When a nickel atom occupying a rhodium lattice site (NiRh) in RhSF (P3m1) (growth conditions most conducive to defect formation) is calculated with r2SCAN+rVV10 with HSE06 band edges (remark: further charges may be stable), the formation energy in the +1 charge state with the Fermi level at the valence band maximum is 1.17 eV, the formation energy in the 0 charge state with the Fermi level at the valence band maximum is 1.94 eV and the formation energy in the -1 charge state with the Fermi level at the valence band maximum is 3.17 eV.

When a boron atom occupying a germanium lattice site (BGe) in antifluorite magnesium germanide (growth conditions most conducive to defect formation) is calculated with r2SCAN with HSE06 band edges, the formation energy in the 0 charge state with the Fermi level at the valence band maximum is 1.59 eV and the formation energy in the -1 charge state with the Fermi level at the valence band maximum is 1.61 eV.

When Mg on Al's site in ZnAlON (Pmc21) (in equilibrium with the phases into which the crystal would decompose) is calculated with r2SCAN with HSE06 band edges (remark: further charges may be stable), the formation energy in the 0 charge state with the Fermi level at the valence band maximum is 2.54 eV and the formation energy in the -1 charge state with the Fermi level at the valence band maximum is 3.54 eV.

We ran r2SCAN with HSE06 band edges on Li vacancy in Cs3LiTi7O16 (P1) (in the growth that favours it most) (remark: further charges may be stable) and found that its formation energy in the +3 charge state with the Fermi level at the valence band maximum is -0.24 eV, its formation energy in the +2 charge state with the Fermi level at the valence band maximum is 0.67 eV, its formation energy in the +1 charge state with the Fermi level at the valence band maximum is 1.77 eV, its formation energy in the 0 charge state with the Fermi level at the valence band maximum is 2.05 eV and its formation energy in the -1 charge state with the Fermi level at the valence band maximum is 3.06 eV.

When interstitial Ga in orthorhombic LaGaO3 (Pnma) (in the growth that favours it most) is calculated with r2SCAN with HSE06 band edges (remark: further charges may be stable), the formation energy in the +3 charge state with the Fermi level at the valence band maximum is -3.40 eV, the formation energy in the +2 charge state with the Fermi level at the valence band maximum is 0.10 eV and the formation energy in the +1 charge state with the Fermi level at the valence band maximum is 3.54 eV.

When a selenium-on-aluminum antisite (SeAl) in chalcopyrite copper aluminum diselenide (I-42d) (growth conditions most conducive to defect formation) is calculated with r2SCAN with HSE06 band edges, the formation energy in the -1 charge state with the Fermi level at the valence band maximum is 2.73 eV, the formation energy in the -2 charge state with the Fermi level at the valence band maximum is 4.38 eV and the formation energy in the -3 charge state with the Fermi level at the valence band maximum is 6.60 eV.

When a fluorine-site vacancy (VF) in Al₂Sn(BO₃)₂F₂ (I4₁/amd) (growth conditions most conducive to defect formation) is calculated with r2SCAN with HSE06 band edges, the formation energy in the +1 charge state with the Fermi level at the valence band maximum is -0.65 eV, the formation energy in the 0 charge state with the Fermi level at the valence band maximum is 3.33 eV and the formation energy in the -1 charge state with the Fermi level at the valence band maximum is 7.76 eV.

We ran r2SCAN with HSE06 band edges on Bi on Pb's site in PbZrO3 (Pbam) (site 4h at 0.19 0.12 0.5, in the growth that favours it most) and found that its formation energy in the +1 charge state with the Fermi level at the valence band maximum is -1.96 eV, its formation energy in the 0 charge state with the Fermi level at the valence band maximum is 1.29 eV, its formation energy in the -1 charge state with the Fermi level at the valence band maximum is 4.58 eV, its formation energy in the -2 charge state with the Fermi level at the valence band maximum is 8.04 eV and its formation energy in the -3 charge state with the Fermi level at the valence band maximum is 11.25 eV.

When interstitial Cu in Sb2O3 (Pccn) (in the growth that favours it most) is calculated with r2SCAN with HSE06 band edges, the formation energy in the +1 charge state with the Fermi level at the valence band maximum is -0.28 eV, the formation energy in the 0 charge state with the Fermi level at the valence band maximum is 2.54 eV and the formation energy in the -1 charge state with the Fermi level at the valence band maximum is 4.82 eV.

We ran r2SCAN with HSE06 band edges on a strontium-site vacancy (VSr) in Sr₃GaN₃ (P6₃/m) (growth conditions most conducive to defect formation) (remark: further charges may be stable) and found that its formation energy in the +3 charge state with the Fermi level at the valence band maximum is 2.55 eV, its formation energy in the +2 charge state with the Fermi level at the valence band maximum is 2.70 eV, its formation energy in the 0 charge state with the Fermi level at the valence band maximum is 4.74 eV, its formation energy in the -1 charge state with the Fermi level at the valence band maximum is 5.61 eV and its formation energy in the -2 charge state with the Fermi level at the valence band maximum is 6.64 eV.

We ran r2SCAN+rVV10 with HSE06 band edges on a lanthanum-on-yttrium antisite (LaY) in LaYTe₃ (Cmcm) (growth conditions most conducive to defect formation) and found that its formation energy in the 0 charge state with the Fermi level at the valence band maximum is 0.48 eV.

When N on S's site in Pt2SnS6 (C2/m) (site 4i at 0.33 0 0.9, in the growth that favours it most) is calculated with r2SCAN+rVV10 with HSE06 band edges, the formation energy in the 0 charge state with the Fermi level at the valence band maximum is 3.44 eV and the formation energy in the -1 charge state with the Fermi level at the valence band maximum is 4.49 eV.

We ran r2SCAN+rVV10 with HSE06 band edges on an oxygen-site vacancy (VO) in BaSn₂O₂(OH)₂ (P2₁/m) (4f site at (0.15, 0.5, 0.72), in equilibrium with the decomposition phases) (remark: further charges may be stable) and found that its formation energy in the +2 charge state with the Fermi level at the valence band maximum is -0.27 eV, its formation energy in the +1 charge state with the Fermi level at the valence band maximum is 0.29 eV and its formation energy in the 0 charge state with the Fermi level at the valence band maximum is 1.43 eV.

We ran r2SCAN with HSE06 band edges on a sulfur-on-tellurium antisite (STe) in CuAlTeS (Cc) (growth conditions most conducive to defect formation) and found that its formation energy in the 0 charge state with the Fermi level at the valence band maximum is 0.21 eV, its formation energy in the -1 charge state with the Fermi level at the valence band maximum is 2.69 eV, its formation energy in the -2 charge state with the Fermi level at the valence band maximum is 4.94 eV and its formation energy in the -3 charge state with the Fermi level at the valence band maximum is 8.16 eV.

We ran r2SCAN with HSE06 band edges on Er on In's site in In2Ti2O7 (C2/m) (in the growth that favours it most) and found that its formation energy in the 0 charge state with the Fermi level at the valence band maximum is 0.01 eV.

When a vanadium atom occupying a germanium lattice site in GeSiO₄ (P3₁21) (growth conditions most conducive to defect formation) is calculated with r2SCAN with HSE06 band edges, the formation energy in the +1 charge state with the Fermi level at the valence band maximum is -2.77 eV, the formation energy in the 0 charge state with the Fermi level at the valence band maximum is 0.67 eV and the formation energy in the -1 charge state with the Fermi level at the valence band maximum is 5.74 eV.

When the oxygen self-interstitial (Oᵢ) in orthorhombic calcium zirconate (growth conditions most conducive to defect formation) is calculated with r2SCAN with HSE06 band edges, the formation energy in the -2 charge state with the Fermi level at the valence band maximum is 7.66 eV.

When an arsenic-on-tellurium antisite (AsTe) in AgAl₃As₂Te₂ (P-4m2) (growth conditions most conducive to defect formation) is calculated with r2SCAN+rVV10 with HSE06 band edges, the formation energy in the +1 charge state with the Fermi level at the valence band maximum is 0.75 eV, the formation energy in the 0 charge state with the Fermi level at the valence band maximum is 0.27 eV and the formation energy in the -1 charge state with the Fermi level at the valence band maximum is 1.13 eV.

We ran r2SCAN with HSE06 band edges on O vacancy in MgSO4 (Cmcm) (site 8g at 0.23 0.46 0.25, in the growth that favours it most) (remark: further charges may be stable) and found that its formation energy in the +2 charge state with the Fermi level at the valence band maximum is -1.06 eV, its formation energy in the +1 charge state with the Fermi level at the valence band maximum is -0.44 eV and its formation energy in the 0 charge state with the Fermi level at the valence band maximum is 1.43 eV.

When lithium in an interstitial position (Liᵢ) in rock-salt scandium nitride (growth conditions most conducive to defect formation) is calculated with r2SCAN with HSE06 band edges, the formation energy in the +1 charge state with the Fermi level at the valence band maximum is 1.56 eV and the formation energy in the 0 charge state with the Fermi level at the valence band maximum is 2.48 eV.

When a terbium atom occupying a strontium lattice site (TbSr) in matlockite-type strontium fluorochloride (P4/nmm) (growth conditions most conducive to defect formation) is calculated with r2SCAN with HSE06 band edges (remark: further charges may be stable), the formation energy in the +1 charge state with the Fermi level at the valence band maximum is -5.15 eV and the formation energy in the -1 charge state with the Fermi level at the valence band maximum is 9.22 eV.

We ran r2SCAN with HSE06 band edges on the selenium self-interstitial (Seᵢ) in AgCuAl₂Se₄ (I-42m) (growth conditions most conducive to defect formation) and found that its formation energy in the +1 charge state with the Fermi level at the valence band maximum is 1.31 eV, its formation energy in the 0 charge state with the Fermi level at the valence band maximum is 1.80 eV, its formation energy in the -1 charge state with the Fermi level at the valence band maximum is 3.41 eV and its formation energy in the -2 charge state with the Fermi level at the valence band maximum is 5.14 eV.

We ran r2SCAN with HSE06 band edges on a molybdenum atom occupying a tantalum lattice site (MoTa) in CsTa₃O₆(SeO₃)₂ (P-3m1) (2d site at (1/3, 2/3, 0.3), at the chemical potential limit minimizing the defect formation energy) (remark: further charges may be stable) and found that its formation energy in the +1 charge state with the Fermi level at the valence band maximum is -2.63 eV, its formation energy in the -1 charge state with the Fermi level at the valence band maximum is 3.68 eV and its formation energy in the -2 charge state with the Fermi level at the valence band maximum is 6.70 eV.

We ran r2SCAN+rVV10 with HSE06 band edges on an oxygen-site vacancy (VO) in C₁₉H₂₀O (Cmc2₁) (chemical potential limit: equilibrium with host decomposition phases) and found that its formation energy in the +1 charge state with the Fermi level at the valence band maximum is 1.63 eV, its formation energy in the 0 charge state with the Fermi level at the valence band maximum is 2.95 eV and its formation energy in the -1 charge state with the Fermi level at the valence band maximum is 6.56 eV.